Simulation summary

Formula; Symmetry; Method; Result
Al2Te3; P3m1; rev-vdW-DF2; "unit-cell volume 149.7 Å³; number of atoms in the cell 5"
Pb5Se4Te; Immm; PET-OMat-S (machine-learned potential); "unit-cell volume 622.2 Å³; number of formula units Z 2"
Ir8As23P; Pm; DFT (r2SCAN); "unit-cell volume 613.1 Å³; number of atoms in the cell 32"
Al2B2PN3; Fmm2; PET-OMat-S (machine-learned potential); "unit-cell volume 318.0 Å³; number of formula units Z 4; volume per atom 9.939 Å³"
trigonal Te; -; optB86b-vdW; "unit-cell volume 100.0 Å³; number of atoms in the cell 3"
TiRhCu2; P4/mmm; DFT (r2SCAN); unit-cell volume (4 atoms) 52.20 Å³
ordered Ta0.75Nb0.25O5As; P21; DFT (r2SCAN); "unit-cell volume 843.9 Å³; number of atoms in the cell 56; volume per atom 15.07 Å³"
AgZn2ScSe4; Pm; vdW-DF-C09; "unit-cell volume 198.8 Å³; number of formula units Z 1"
CoFe6; R-3m; EAM (force field); unit-cell volume (hexagonal axes, 21 atoms) 246.3 Å³
Ti2AgPdGa2; P-6m2; DFT (r2SCAN); "unit-cell volume (Z = 1) 94.03 Å³; volume per atom 15.67 Å³"
Mn6GaBi; P-6m2; SevenNet-0 (machine-learned potential); unit-cell volume (8 atoms) 112.0 Å³
TiTa2Sn; P4/nmm; DFT (r2SCAN); unit-cell volume (Z = 2) 150.8 Å³